Simulation summary

Calculations on orthorhombic InSb (Pmna) with PBEsol yield a volume of the unit cell of 436.6 Å³ and a number of formula units Z of 8.